[r²SCAN+U] Mn3VF8 [Cmmm]: net magnetic moment = 0.2 μB/atom